compound	space group	functional	result
Ti$_2$Cu$_2$O$_5$	C2/m	r²SCAN+U	unit-cell volume 212.6 Å³; number of formula units Z 2; volume per atom 11.81 Å³
GaCoSrO$_6$	P312	r2SCAN	volume of the conventional unit cell (Z = 1) 116.9 Å³
AuCu3-type Pt$_3$Y	-	r2SCAN	unit cell volume 68.76 Å³; number of atoms in the cell 4
Na$_2$KSb	Fm$\bar{3}$m	rSCAN	unit-cell volume (16 atoms) 460.2 Å³
WRu2Cu	Cmcm	PBEsol	unit-cell volume 214.3 Å³; number of atoms in the cell 16
AlIn$_2$Sb$_3$	P4$_2$/mnm	r²SCAN+rVV10	cell volume 827.5 Å³; number of atoms in the cell 24; volume per atom 34.48 Å³
Al$_3$PtY$_2$	R$\bar{3}$m	MS2	unit-cell volume (hexagonal axes, Z = 3) 344.5 Å³
SiSe$_2$	P$\bar{3}$m1	rVV10	volume of the unit cell 66.93 Å³; number of atoms in the cell 3; volume per atom 22.31 Å³
GaLiGe$_2$Te$_6$	Cc	HSEsol	unit cell volume 1305 Å³; number of atoms in the cell 40; volume per atom 32.63 Å³
SnGaZn$_2$Ba	Fmm2	r²SCAN+D3(BJ)	conventional cell volume (20 atoms) 465.2 Å³; volume per atom 23.26 Å³
Pb$_2$CaTe$_3$	C2/c	HSE06	volume of the unit cell (24 atoms) 817.6 Å³; volume per atom 34.07 Å³
ordered Sn$_{0.125}$Si$_{0.375}$Ge$_{0.5}$	P3m1	GFN1-xTB (tight binding)	unit cell volume 388.2 Å³; number of atoms in the cell 16